Simulation summary

PBE gives LaYAl₂O₆ (P4/mmm, no. 123) a volume of the conventional unit cell (10 atoms) of 106.6 Å³.
PBE+D3(BJ)-ATM gives In₂AlGaP₃As (Cm, no. 8) a cell volume of 375.4 Å³ and a number of atoms in the cell of 16.
r2SCAN gives GeSi₇O₁₆ (Immm, no. 71) a cell volume of 383.0 Å³ and a number of formula units Z of 2.
PBEsol gives 6R-CaGe2 (R-3m) a unit-cell volume (hexagonal axes, 18 atoms) of 412.4 Å³.
PBEsol predicts that MnCo₄ (I4/m, no. 87) (remark: doubtful) has a conventional cell volume (Z = 2) of 102.8 Å³.
PBEsol gives AgInAu (Ima2, no. 46) a unit cell volume (Z = 4) of 228.5 Å³ and a volume per atom of 19.04 Å³.
PET-OMat-S (machine-learned potential) gives Zr₄CoNi (I422, no. 97) a cell volume of 221.2 Å³, a number of atoms in the cell of 12 and a volume per atom of 18.43 Å³.
LAK gives Sn₅PbTe₆ (P-31m, no. 162) a cell volume V of 432.6 Å³ and a number of atoms in the cell of 12.
r²SCAN+rVV10 predicts that CaYbSbI (R3m, no. 160) has a unit cell volume (hexagonal axes, 12 atoms) of 396.5 Å³.
r2SCAN gives ZrInSn (Cmcm, no. 63) a unit-cell volume of 272.9 Å³ and a number of atoms in the cell of 12.
r²SCAN+U predicts that Cu₆Mn₉O₂₀ (P-1, no. 2) has a volume of the unit cell (Z = 2) of 728.7 Å³.
PBE predicts that Fe4Co8GaSi3 (R-3m) has a volume of the unit cell (hexagonal axes) of 541.0 Å³ and a number of atoms in the cell of 48.
r²SCAN+D3(BJ) predicts that CH₆F₆N₃Sb (R-3m, no. 166) has a unit cell volume (hexagonal axes) of 1010 Å³ and a number of atoms in the cell of 102.
r²SCAN+rVV10 predicts that VP5O15 (Pc) has a volume of the unit cell of 530.5 Å³, a number of atoms in the cell of 42 and a volume per atom of 12.63 Å³.
PBEsol gives TaSi₂ (I4/mmm, no. 139) a volume of the unit cell of 86.52 Å³ and a number of formula units Z of 2.
revTPSS gives cotunnite-type PbBr₂ a unit cell volume (12 atoms) of 369.0 Å³ and a volume per atom of 30.75 Å³.